## Sr3Ni4 (P31m), (0001) surface
RPBE results
adsorption energy of H by RPBE: -0.65 eV
adsorption energy of CO by RPBE: -0.54 eV
adsorption energy of H less that of CO by RPBE: -0.10 eV

## Cu₂SnSeS₂(001) (Cc, #9)
RPBE results
remark: relaxed again to a volume 9% larger than its try's
adsorption energy of H by RPBE: -0.23 eV

## ZrCu₂Zn(110) (Fm-3m, #225)
RPBE results
adsorption energy of H by RPBE: -0.782 eV
adsorption energy of CO by RPBE: -2.10 eV
adsorption energy of H less that of CO by RPBE: 1.32 eV

## BaAuGa₂Ge(103) (I4mm, #107)
RPBE results
adsorption energy of H by RPBE: -0.19 eV
adsorption energy of OH by RPBE: -0.88 eV
adsorption energy of H less that of OH by RPBE: 0.70 eV